Computed values

* CuScHfS4 [Imma], nitrogen substituting for sulfur (NS), site 8h at 0 0.01 0.25: HSE06 transition level above valence band (0/-1) 0.01 eV, transition level below conduction band (0/-1) 0.89 eV
* K2GeCl6 [I4/m]: GGA-PBEsol volume 25.6 Å³ per atom
* Tl2Sn2S3 [C2/c]: r2SCAN+rVV10 shear modulus 11.0 GPa, Young's modulus 28.8 GPa, Poisson ratio 0.30, density 6.44 g/cm³, hydrostatic bulk modulus 23.7 GPa, universal anisotropy index 2.4 [experiment: Tl2Sn2S3 (monoclinic): density 6.54 g/cm³]
* Zr2ZnN [R-3m]: r²SCAN wavelength (dip in reflectance) 700 nm, reflectance (dip in reflectance) 55 %
* strontium dioxide [P-6m2]: r²SCAN energy of formation -1.86 eV per atom [experiment: SrO2 (I4/mmm): formation enthalpy -633.4 kJ/mol (298 K)]
* Ti8Bi9 [P4/nmm]: r²SCAN volume 23.1 Å³ per atom
* BAl4PSb4 [R3m]: optB88-vdW (remark: doubtful: it includes the strain energy of another functional's geometry) energy of formation -0.09 eV per atom
* Ti2WB6 [P6/mmm]: r²SCAN field gradient Vzz (B) 0.20 ×10²¹ V/m², field gradient's asymmetry (B) 0.60, quadrupole coupling size (B) 0.193 MHz, highest NQR line (B) 0.102 MHz